Calculated properties

tetragonal K2Mg2AsP [P4mm], K antisite on the Mg site by r²SCAN+rVV10 with HSE06 band edges (remark: further charges may be stable) → transition level above valence band (0/-1) 0.47 eV, transition level below conduction band (0/-1) 1.80 eV
galena (PbS), Pb-site La by DD-RSH-CAM (remark: further charges may be stable) → transition level above valence band (+1/0) 0.57 eV, transition level below conduction band (+1/0) 0.00 eV
orthorhombic FeAs4 [C222_1], As monovacancy, Wyckoff site 8c, atomic coordinates 0.22, 0.48, 0.7 by r²SCAN with HSE06 band edges → transition level above valence band (-1/-2) 1.07 eV, transition level below conduction band (-1/-2) 0.43 eV
PNF2 [Cmc21], N on F's site by HSE06 hybrid DFT → transition level above valence band (+1/0) 2.03 eV, transition level below conduction band (+1/0) 5.63 eV, transition level above valence band (0/-1) 3.74 eV, transition level below conduction band (0/-1) 3.92 eV, transition level above valence band (-1/-2) 4.52 eV, transition level below conduction band (-1/-2) 3.14 eV
A-La2O3, N–Al defect pair (N_O–Al_La) by PBE0 (remark: the host may rearrange around Al_La–N_O(+7); Al_La–N_O(+7) may not be converged; Al_La–N_O(+5) may not be converged) → transition level above valence band (+7/+5) 0.91 eV
tetragonal Pb2ZrTiO6 [P4mm], O-site F, 1b position, fractional coordinates 0.5, 0.5, 0.85 by HSE06 hybrid DFT (remark: further charges may be stable) → transition level above valence band (+1/0) 2.91 eV, transition level below conduction band (+1/0) 0.56 eV
tetragonal Mg2Cd3Se5 [I-4m2], Cd-site In, site multiplicity 4, Wyckoff letter e, coordinates 0 0 0.2 by HSE06 hybrid DFT → transition level above valence band (+1/0) 2.22 eV, transition level below conduction band (+1/0) 0.03 eV
monoclinic AgCdAlTe3 [Cm], Al-site Fe by r²SCAN+rVV10 with HSE06 band edges → transition level above valence band (0/-1) 0.48 eV, transition level below conduction band (0/-1) 0.84 eV
RuAsSe [P21], Cl on Se's site, site 2a at 0.35 0.88 0.88 by DD-RSH-CAM (remark: further charges may be stable) → transition level above valence band (+1/0) 0.98 eV, transition level below conduction band (+1/0) 0.55 eV
Mg3ZnSe4 [P-43m], Se on Zn's site by r²SCAN+rVV10 with HSE06 band edges → transition level above valence band (-1/-2) 2.30 eV, transition level below conduction band (-1/-2) 0.95 eV
orthorhombic BaLaAgSe2S [Cmcm], S monovacancy by HSE06 hybrid DFT (remark: further charges may be stable) → transition level above valence band (+2/+1) 1.08 eV, transition level below conduction band (+2/+1) 1.23 eV, transition level above valence band (+1/0) 1.11 eV, transition level below conduction band (+1/0) 1.20 eV
tetragonal AgCd2InSe4 [I-42m], H interstitial by HSE06 hybrid DFT → transition level above valence band (+1/0) 1.18 eV, transition level below conduction band (+1/0) 0.01 eV
tetragonal Ba2HfO4 [I4/mmm], O monovacancy, site multiplicity 4, Wyckoff letter e, coordinates 0 0 0.16 by r²SCAN with HSE06 band edges (remark: further charges may be stable) → transition level above valence band (+2/+1) 2.81 eV, transition level below conduction band (+2/+1) 2.05 eV, transition level above valence band (+1/0) 4.14 eV, transition level below conduction band (+1/0) 0.72 eV
beta-GaS [P6_3/mmc], S-site P by r²SCAN+rVV10 with HSE06 band edges → transition level above valence band (0/-1) 0.53 eV, transition level below conduction band (0/-1) 1.87 eV
I-Cu2WS4, Cu-site Nd by DD-RSH-CAM (remark: further charges may be stable; 4f levels left out) → transition level above valence band (+2/+1) 1.31 eV, transition level below conduction band (+2/+1) 1.50 eV, transition level above valence band (+1/0) 2.24 eV, transition level below conduction band (+1/0) 0.57 eV
monoclinic RbBSe3 [P2_1/c], H interstitial by DD-RSH-CAM → transition level above valence band (+1/0) 1.25 eV, transition level below conduction band (+1/0) 2.03 eV, transition level above valence band (0/-1) 1.41 eV, transition level below conduction band (0/-1) 1.87 eV
Nd10S19 [P42/n], Cl on S's site, site 2a at 0.25 0.25 0.25 by HSE06 hybrid DFT (remark: 4f levels left out) → transition level above valence band (+1/0) 1.17 eV, transition level below conduction band (+1/0) 0.02 eV
orthorhombic Ca2HfO4 [Pbam], O monovacancy, Wyckoff site 4g, x = 0.23, y = 0.04, z = 0 by HSE06 hybrid DFT (remark: further charges may be stable) → transition level above valence band (+2/+1) 3.18 eV, transition level below conduction band (+2/+1) 2.29 eV, transition level above valence band (+1/0) 4.05 eV, transition level below conduction band (+1/0) 1.42 eV
zircon-type ScPO4 [I4_1/amd], O-site S by HSE06 hybrid DFT → transition level above valence band (+4/+2) 0.53 eV, transition level below conduction band (+4/+2) 6.17 eV, transition level above valence band (+2/0) 1.72 eV, transition level below conduction band (+2/0) 4.97 eV
monoclinic ZrO2, N–Cl defect pair (N_O–Cl_O) by PBE0 (remark: Cl_O–N_O(+5) may not be converged) → transition level above valence band (+5/+3) 1.74 eV
monoclinic HfO2 [P2_1/c], Ti–Mg defect pair (Ti_Hf–Mg_Hf) by r2SCAN meta-GGA (remark: Mg_Hf–Ti_Hf(-4) may not be converged) → transition level above valence band (-3/-4) 4.77 eV
orthorhombic Ba2Ge2Te5 [Pna2_1], Ge monovacancy, Wyck. 4a, frac. coords. 0.06 0.52 0.36 by HSE06 hybrid DFT (remark: further charges may be stable) → transition level above valence band (+2/0) 0.50 eV, transition level below conduction band (+2/0) 0.84 eV, transition level above valence band (0/-2) 1.09 eV, transition level below conduction band (0/-2) 0.25 eV
monoclinic Bi2(SeO3)2(SeO4) [C2/c], O-site C, at (0.02, 0.23, 0.93), Wyckoff 8f by HSE06 hybrid DFT → transition level above valence band (+2/0) 2.65 eV, transition level below conduction band (+2/0) 2.34 eV
tetragonal Ag2GaAlTe4 [I-4], Te-site F by HSE06 hybrid DFT → transition level above valence band (+1/-1) 0.83 eV, transition level below conduction band (+1/-1) 0.81 eV